## Ti3Cu2ZnGa6 [I4/mmm]
r²SCAN+rVV10 results
volume of the conventional unit cell (24 atoms): 347.8 Å³

## KNaVF6 [F-43m]
DFT (PBEsol) results
cell volume V (36 atoms): 556.6 Å³

## MgNiMn₃O₈ [Pmn2₁, #31]
r²SCAN+U results
conventional cell volume (Z = 2): 261.3 Å³

## La2ScFeO6 [P4/mmm]
DFT (PBE) results
unit cell volume: 124.8 Å³
number of formula units Z: 1

## CoNiAu2Sn4 [C2/m]
WC results
volume of the unit cell (16 atoms): 309.9 Å³

## Sr₂Mg₃Zn [P6₃/mmc, #194]
r2SCAN meta-GGA results
volume of the unit cell: 342.5 Å³
number of formula units Z: 2

## SbI₃ (antimony(III) iodide) [P6₃, #173]
DFT-LDA results
remark: doubtful
unit cell volume (8 atoms): 300.9 Å³
volume per atom: 37.61 Å³

## Pb₂SeTe [R-3m, #166]
DFT (PBEsol) results
cell volume V (hexagonal axes): 369.9 Å³
number of atoms in the cell: 12
volume per atom: 30.82 Å³

## CoVO₃ [C2/m, #12]
r²SCAN+U results
unit cell volume (Z = 4): 261.2 Å³

## Al [Fm-3m]
r2SCAN meta-GGA results
unit-cell volume: 63.48 Å³
number of atoms in the cell: 4

## La₂RuZn₄ [P4/nmm, #129]
r2SCAN meta-GGA results
unit cell volume (Z = 2): 278.7 Å³

## AgBSe₂ [Cc, #9]
DFT (PBEsol) results
unit cell volume: 355.8 Å³
number of formula units Z: 4

## Mg₃ZrPt₄ [Im-3m, #229]
PET-OMat-S (machine-learned potential) results
unit cell volume: 270.0 Å³
number of formula units Z: 2

## CuScSe₂ [P3m1, #156]
r2SCAN meta-GGA results
unit-cell volume: 83.64 Å³
number of atoms in the cell: 4

## AgS₂TaO₇ [Cmcm, #63]
MACE-MPA-0+D3(BJ) (machine-learned potential) results
unit cell volume (44 atoms): 635.7 Å³

## AlB₂PAs₂ [Imm2, #44]
DFT-LDA results
unit cell volume: 184.8 Å³
number of formula units Z: 2

## HfTiC2 [P4/mmm]
DFT (PBE) results
cell volume V: 46.12 Å³
number of formula units Z: 1

## Ba₃Mo₂O₇ [I4/mmm, #139]
PET-OMAD-S (machine-learned potential) results
unit cell volume (Z = 2): 343.5 Å³

## AlB2-type vanadium diboride
DFT (PBE) results
volume of the conventional unit cell (3 atoms): 23.67 Å³

## perovskite potassium metatantalate
AM05 results
cell volume V (Z = 1): 63.55 Å³

## AgMo [P4/nmm]
PET-OMAD-S (machine-learned potential) results
unit cell volume (4 atoms): 64.72 Å³

## alpha-dirhodium trioxide
HSEsol results
cell volume V (hexagonal axes): 304.5 Å³
number of atoms in the cell: 30
volume per atom: 10.15 Å³

## MgMn₂Ir [Ama2, #40]
DFT (PBE) results
remark: not the ground state
unit cell volume: 241.1 Å³
number of atoms in the cell: 16
volume per atom: 15.07 Å³

## K₂SbNbO₆ [Pmm2, #25]
DFT (PBEsol) results
cell volume (10 atoms): 126.3 Å³

## Ca2HfZr3Ir4 [C222]
BEEF-vdW results
unit-cell volume: 455.7 Å³
number of atoms in the cell: 20

## Re₃S₂Br₅ [I-4, #82]
DFT (PBE) results
volume of the conventional unit cell: 1538 Å³
number of atoms in the cell: 40

## LuTiNO₂ [I2₁2₁2₁, #24]
MACE-MPA-0 (machine-learned potential) results
unit cell volume: 231.8 Å³
number of atoms in the cell: 20
volume per atom: 11.59 Å³

## Fr₂AgGaF₆ [Fm-3m, #225]
HSE06 hybrid DFT results
unit cell volume: 729.0 Å³
number of formula units Z: 4

## AgCuCoSn [F-43m, #216]
MACE-MPA-0 (machine-learned potential) results
unit cell volume (16 atoms): 245.8 Å³

## LaNb₂Al₄ [I4/mmm, #139]
HISS+SOC results
cell volume: 270.8 Å³
number of formula units Z: 2

## Fe₄Co₄PtNi [Amm2, #38]
PET-OMat-S (machine-learned potential) results
volume of the conventional unit cell: 234.7 Å³
number of atoms in the cell: 20
volume per atom: 11.74 Å³

## lacunar spinel V₄GaSe₈ [F-43m, #216]
DFT (PBEsol) results
unit cell volume: 1016 Å³
number of atoms in the cell: 52